formula & space group & method & E_form [eV per atom] & observed \\
\hline
ZrCuTlS₃ & Cmcm & r2SCAN meta-GGA & -1.2 & - \\
lithium borohydride & Pnma & r2SCAN meta-GGA & -0.4 & formation enthalpy -190.5 kJ/mol, or -0.3291 eV/atom \\
K₂BH₄ & P3m1 & r²SCAN+rVV10 & -0.4 & - \\
Zr₂Ge₂SbTe & P4/nmm & r2SCAN meta-GGA & -0.8 & - \\
LaSiBr & P-3m1 & DFT-LDA & -1.4 & - \\
Na2TiWO6 & P21/c & r2SCAN meta-GGA & -2.6 & - \\
KNa2CuO2 & I4mm & DFT (PBE) & -1.1 & - \\
K₂Ni₂Se₃O₉ & R3m & r2SCAN meta-GGA & -1.2 & - \\
Au₅K₂P₂ & R-3m & r2SCAN meta-GGA & -0.2 & - \\
calcium hafnate & R32 & r2SCAN meta-GGA & -3.6 & CaHfO3 (Pnma): formation enthalpy -433 kcal/mol (298 K) \\
AlGa₂SbAs₂ & I-4m2 & PET-OMat-S (machine-learned potential) & -0.3 & - \\
MgRbSF & P6₃mc & r²SCAN+rVV10 & -2.4 & - \\